Computed values

tetragonal YOI (#129)
functional: r2SCAN+rVV10
net magnetic moment: 0.00 μB per atom

Li6NBr3 (Ibca), N on Br's site, site 8e at 0 0.25 0.14
functional: r2SCAN with HSE06 band edges
remark: further charges may be stable
transition level above valence band (0/-1): 1.04 eV
transition level below conduction band (0/-1): 2.45 eV
transition level above valence band (-1/-2): 2.43 eV
transition level below conduction band (-1/-2): 1.06 eV

rhombohedral cesium plutonium oxide CsPuO2 (#166)
functional: r2SCAN
volume: 19.9 Å³ per atom

rhombohedral Zr-Co-Zn compound Zr2CoZn3 (#166)
functional: r2SCAN
mean Bader charge (Zr): 1.21 e
mean Bader charge (Co): -0.73 e
mean Bader charge (Zn): -0.56 e

SrGe2B2O8 (Pnma)
functional: r2SCAN
hole mass (along b): 11 m_e
hole mass (along a): 23 m_e
hole mass (along c): 47 m_e

(110)-oriented monoclinic barium titanium oxide Ba2Ti3O8 surface (#12), top layer O, then O and BaTi
functional: r2SCAN
calculated gap at face: 3.09 eV

NaZn3AlSe5 (P212121)
functional: HSE06
calculated least direct gap: 2.79 eV

Ga6Se5S (Cm)
functional: LDA
volume: 23.2 Å³ per atom